According to r²SCAN, Ba4MgIn2 [R-3m] has a plasma frequency of 1.87 eV, a rms Fermi velocity of 2.45 ×10⁵ m/s, a resistivity times mean free path of 36.8 ×10⁻¹⁶ Ω m², a lowest plasma frequency of 1.73 eV, a highest plasma frequency of 1.94 eV and a resistivity times mean free path along best axis of 34.5 ×10⁻¹⁶ Ω m².
According to r²SCAN, CaZn11 [I41/amd] has a plasma frequency of 4.30 eV, a rms Fermi velocity of 8.15 ×10⁵ m/s, a resistivity times mean free path of 23.3 ×10⁻¹⁶ Ω m², a lowest plasma frequency of 3.94 eV, a highest plasma frequency of 4.46 eV and a resistivity times mean free path along best axis of 21.9 ×10⁻¹⁶ Ω m².
At the r²SCAN level, BaFeAl3 [Pm-3m] shows a plasma frequency of 2.00 eV, a rms Fermi velocity of 3.33 ×10⁵ m/s and a resistivity times mean free path of 44.5 ×10⁻¹⁶ Ω m².
At the r²SCAN level, GaPdSnSr [R3m] shows a plasma frequency of 4.67 eV, a rms Fermi velocity of 6.96 ×10⁵ m/s, a resistivity times mean free path of 17.1 ×10⁻¹⁶ Ω m², a lowest plasma frequency of 3.50 eV, a highest plasma frequency of 5.15 eV and a resistivity times mean free path along best axis of 14.6 ×10⁻¹⁶ Ω m².
According to r²SCAN, CuNiS2 [Pmn21] has a plasma frequency of 2.47 eV, a rms Fermi velocity of 3.06 ×10⁵ m/s, a resistivity times mean free path of 25.5 ×10⁻¹⁶ Ω m², a lowest plasma frequency of 1.66 eV, a highest plasma frequency of 3.43 eV and a resistivity times mean free path along best axis of 13.4 ×10⁻¹⁶ Ω m².
According to r²SCAN, ZrRu5Ga4 [P4/mmm] has a plasma frequency of 5.36 eV, a rms Fermi velocity of 4.96 ×10⁵ m/s, a resistivity times mean free path of 9.93 ×10⁻¹⁶ Ω m², a lowest plasma frequency of 3.82 eV, a highest plasma frequency of 5.98 eV and a resistivity times mean free path along best axis of 8.13 ×10⁻¹⁶ Ω m².
At the r²SCAN level, MgHf2Pd3 [P-3m1] shows a plasma frequency of 4.10 eV, a rms Fermi velocity of 4.31 ×10⁵ m/s, a resistivity times mean free path of 13.4 ×10⁻¹⁶ Ω m², a lowest plasma frequency of 4.01 eV, a highest plasma frequency of 4.15 eV and a resistivity times mean free path along best axis of 13.1 ×10⁻¹⁶ Ω m².
According to r²SCAN, Cu4GaGe [Imma] has a plasma frequency of 5.53 eV, a rms Fermi velocity of 8.63 ×10⁵ m/s, a resistivity times mean free path of 14.8 ×10⁻¹⁶ Ω m², a lowest plasma frequency of 4.51 eV, a highest plasma frequency of 6.88 eV and a resistivity times mean free path along best axis of 10.1 ×10⁻¹⁶ Ω m².
At the r²SCAN level, FeHf8Sb5Ti2 [I422] shows a plasma frequency of 2.28 eV, a rms Fermi velocity of 2.42 ×10⁵ m/s, a resistivity times mean free path of 25.3 ×10⁻¹⁶ Ω m², a lowest plasma frequency of 1.63 eV, a highest plasma frequency of 3.20 eV and a resistivity times mean free path along best axis of 13.7 ×10⁻¹⁶ Ω m².
According to r²SCAN, AgNY3 [Imma] has a plasma frequency of 2.46 eV, a rms Fermi velocity of 2.52 ×10⁵ m/s, a resistivity times mean free path of 22.5 ×10⁻¹⁶ Ω m², a lowest plasma frequency of 2.21 eV, a highest plasma frequency of 2.61 eV and a resistivity times mean free path along best axis of 19.3 ×10⁻¹⁶ Ω m².
At the r²SCAN level, CGeSbSc4 [Cmcm] shows a plasma frequency of 2.15 eV, a rms Fermi velocity of 2.25 ×10⁵ m/s, a resistivity times mean free path of 26.1 ×10⁻¹⁶ Ω m², a lowest plasma frequency of 2.00 eV, a highest plasma frequency of 2.24 eV and a resistivity times mean free path along best axis of 24.3 ×10⁻¹⁶ Ω m².
According to r²SCAN, Ga4MnY [Cmcm] has a plasma frequency of 3.45 eV, a rms Fermi velocity of 4.40 ×10⁵ m/s, a resistivity times mean free path of 19.8 ×10⁻¹⁶ Ω m², a lowest plasma frequency of 2.71 eV, a highest plasma frequency of 4.26 eV and a resistivity times mean free path along best axis of 13.6 ×10⁻¹⁶ Ω m².